Computed values

V3Rh2Ir (Ima2, No. 46) by r2SCAN → average volume per atom 14 Å³/atom